Calculated properties

| crystal | space group | theory | remark | relative DMFT spectral weight of the magnetic ions at the poorer gap edge (taken as 0 for no gap or a gap set by a wide band) [%] |
|---|---|---|---|---|
| DyCoGa5 | P4/mmm, No. 123 | r2SCAN+DMFT at 600 K with a fixed double counting | 4f levels left out | 0.00 |